First-principles data

compound & symmetry & method & mean interband ε2 from 800 to 2500 nm \\
\hline
Sn$_3$FeSr & I4mm & r2SCAN & 33 \\